{"compound": "beta-ZnP2", "space_group": "P21/c", "system": "(001) surface, ending in ZnP over ZnP and P", "method": "r²SCAN", "calculated gap at face [eV]": 0.97}
{"compound": "(1 0 1)-oriented monoclinic Sr3Al2As4 surface", "space_group": "C2/c", "system": "Al-terminated, with As beneath", "method": "r2SCAN+rVV10", "calculated gap at face [eV]": 1.48}
{"compound": "K3GaTe3", "space_group": "P21/c", "system": "(010) surface, ending in KTe over KTe and K", "method": "r2SCAN+rVV10", "calculated gap at face [eV]": 1.84}
{"compound": "(1 1 0)-oriented orthorhombic BaFeF4 surface", "space_group": "Cmc21", "system": "F-terminated, with Ba beneath", "method": "r2SCAN+U", "calculated gap at face [eV]": 2.99}
{"compound": "(0 1 0)-oriented orthorhombic ZnPdPt2O6 surface", "space_group": "Cmmm", "system": "terminated by a half-occupied layer of ZnPd, with 2 O beneath", "method": "r²SCAN", "calculated gap at face [eV]": 0.15}
{"compound": "(0 1 0)-oriented monoclinic CdC6O4Cl2·3H2O surface", "space_group": "C2/c", "system": "terminated by 2 H, with a half-occupied layer of O4H4 and 2 Cl beneath", "method": "r2SCAN+rVV10", "calculated gap at face [eV]": 1.37}
{"compound": "(11-20)-oriented rhombohedral CdInPS surface", "space_group": "R3m", "system": "CdInPS-terminated, with CdInPS beneath", "method": "r2SCAN+rVV10", "calculated gap at face [eV]": 1.14}
{"compound": "Bi2TeO6", "space_group": "Cmce", "system": "(131) surface, ending in 2 O over 3 O", "method": "r²SCAN", "calculated gap at face [eV]": 1.84}
{"compound": "CuAu3Te2", "space_group": "R-3m", "system": "(0001) surface, ending in half a plane of Cu over Te", "method": "r2SCAN+rVV10", "calculated gap at face [eV]": 0.89}
{"compound": "(0001)-oriented rhombohedral In6IrO12 surface", "space_group": "R-3", "system": "terminated by 3 O, with 3 O and 3 In beneath", "method": "r²SCAN", "calculated gap at face [eV]": 0.74}
{"compound": "(0 1 1)-oriented triclinic CuPO3F surface", "space_group": "P-1", "system": "F-terminated, with O beneath", "method": "r²SCAN", "calculated gap at face [eV]": 1.43}
{"compound": "ZnHf(SO4)3", "space_group": "R3c", "system": "(11-20) surface, ending in 4 O over S and S", "method": "r²SCAN", "calculated gap at face [eV]": 3.52}
{"compound": "(10-10)-oriented hexagonal BaFe4O7 surface", "space_group": "P63/m", "system": "BaFe2O4-terminated, with Fe4O6 beneath", "method": "r2SCAN+U", "calculated gap at face [eV]": 2.07}
{"compound": "(3 0 1)-oriented olivine-type CaYGaO4 surface", "system": "O-terminated, with O and Ga beneath", "method": "r²SCAN", "calculated gap at face [eV]": 3.40}
{"compound": "(1 0 0)-oriented melilite-type Na2LiBe2F7 surface", "system": "F-terminated, with Na beneath", "method": "r²SCAN", "calculated gap at face [eV]": 7.09}
{"compound": "(0 1 1)-oriented triclinic C13H10CdFNO5 surface", "space_group": "P-1", "system": "H-terminated, with CH2 beneath", "method": "r2SCAN+rVV10", "calculated gap at face [eV]": 3.49}